compound & space group & method & theoretical band-gap energy [eV] \\
\hline
Ge₂NiPt₃ & Ibam & r²SCAN & 0.0 \\
alpha-Mg2V2O7 & P21/c & DD-RSH-CAM & 6.7 \\
HfGeSi2O8 & P3 & LDA & 4.5 \\
CdBi2PbO6 & R3 & ωB97X & 7.7 \\